DFT results

With rVV10, we obtain for triclinic HgGaF₄ (space group P1̄, No. 2) a unit cell volume (12 atoms) of 176.5 Å³.

Calculations on perovskite KCuF₃ (space group I4/mcm, No. 140) with HSE06+D3 yield a unit cell volume (Z = 4) of 265.6 Å³.